Calculated properties

Q: What does r²SCAN give for the Ti-Fe-Co compound Ti₆Fe₅Co in Cmmm?
A: The magnetic moment per atom is 0.09 μB/atom.

Q: What does r2SCAN+rVV10 give for NaGaGeS₄ in P2₁/c?
A: The magnetic moment per atom is 0.00 μB/atom.

Task: estimate the r²SCAN result for the Ca-Rh-Au compound Ca₂Rh₃Au in R-3m.
Answer: magnetic moment per atom 0.00 μB/atom

Q: What does r2SCAN+U+rVV10 give for NaCdMnCl5 in C2/c?
A: The magnetic moment per atom is 0.00 μB/atom.